Task: estimate the hybrid DFT (HSE06) result for a neutral N-site vacancy (next to 2 Hf and 4 Zr) in trigonal ordered Hf₀.₅Zr₁.₅N (space group P3̄m1) (36 atoms per supercell).
Answer: density of states within about 0.4 eV of the Fermi level 0.526 states/eV per atom

Task: estimate the DFT (PBEsol) result for a neutral N vacancy (site 2 of 4) in TaNb2N3 (space group Imm2) (24-atom cell).
Answer: density of states within about 0.4 eV of the Fermi level 0.294 states/eV per atom